Calculations on Ga$_{2}$GeSe (space group I$\bar{4}$2d) with r²SCAN yield a clamped-ion permittivity ε$_{∞}$ computed with the r2SCAN functional of 12.11.

With r²SCAN, we obtain for Mg$_{3}$Rh (space group P6$_{3}$cm) a nearest-neighbour Mg–Rh distance of 2.65 Å.

Calculations on the (311) surface of VFe2Be (space group Fm-3m) with r²SCAN yield a surface energy σ of 2.55 J/m^2.

With GGA-PBEsol, we obtain for AlCu$_{3}$ (space group P4/mmm) an in-plane ρ$_{0}$ × λ (⊥ c) of 6.999 10⁻¹⁶ Ω m² and a product of resistivity and electron mean free path along the c direction of 7.261 10⁻¹⁶ Ω m².